* Cr2MoF8 (C2/m, monoclinic): r²SCAN+U (remark: metallic, and in good metals electrons carry most of the heat) bulk modulus divided by modulus of rigidity 2.60, v_l 5.23 km/s, transverse acoustic velocity 2.64 km/s, average speed of sound 2.96 km/s, Debye temp. 378 K, lower limit of lattice thermal conductivity 1.1 W m⁻¹ K⁻¹
* K4InCl5 (C2/m, monoclinic): r²SCAN+rVV10 bulk modulus divided by modulus of rigidity 2.29, v_l 3.74 km/s, transverse acoustic velocity 1.97 km/s, average speed of sound 2.20 km/s, Debye temp. 209 K, lower limit of lattice thermal conductivity 0.44 W m⁻¹ K⁻¹
* CaNbGe3 (P63/mmc): DFT (r2SCAN) (remark: metallic, and in good metals electrons carry most of the heat) bulk modulus divided by modulus of rigidity 1.86, v_l 5.35 km/s, transverse acoustic velocity 2.99 km/s, average speed of sound 3.33 km/s, Debye temp. 363 K, lower limit of lattice thermal conductivity 0.84 W m⁻¹ K⁻¹
* Ti6O2N (Pnnm): DFT (r2SCAN) (remark: metallic, and in good metals electrons carry most of the heat) bulk modulus divided by modulus of rigidity 1.50, v_l 8.61 km/s, transverse acoustic velocity 5.11 km/s, average speed of sound 5.66 km/s, Debye temp. 734 K, lower limit of lattice thermal conductivity 2.0 W m⁻¹ K⁻¹
* SrZn2Ga2 (I4/mmm, tetragonal): DFT (r2SCAN) (remark: metallic, and in good metals electrons carry most of the heat) bulk modulus divided by modulus of rigidity 1.65, v_l 4.23 km/s, transverse acoustic velocity 2.45 km/s, average speed of sound 2.72 km/s, Debye temp. 297 K, lower limit of lattice thermal conductivity 0.68 W m⁻¹ K⁻¹
* Mg2Al3CrS8 (R-3m): DFT (r2SCAN) bulk modulus divided by modulus of rigidity 2.22, v_l 7.12 km/s, transverse acoustic velocity 3.78 km/s, average speed of sound 4.22 km/s, Debye temp. 472 K, lower limit of lattice thermal conductivity 1.2 W m⁻¹ K⁻¹
* CaCu (P2_1/m, monoclinic): DFT (r2SCAN) (remark: metallic, and in good metals electrons carry most of the heat) bulk modulus divided by modulus of rigidity 1.94, v_l 4.30 km/s, transverse acoustic velocity 2.38 km/s, average speed of sound 2.65 km/s, Debye temp. 275 K, lower limit of lattice thermal conductivity 0.61 W m⁻¹ K⁻¹
* V2CrSi6 (C222, orthorhombic): DFT (r2SCAN) (remark: metallic, and in good metals electrons carry most of the heat) bulk modulus divided by modulus of rigidity 1.13, v_l 9.14 km/s, transverse acoustic velocity 5.82 km/s, average speed of sound 6.40 km/s, Debye temp. 826 K, lower limit of lattice thermal conductivity 2.2 W m⁻¹ K⁻¹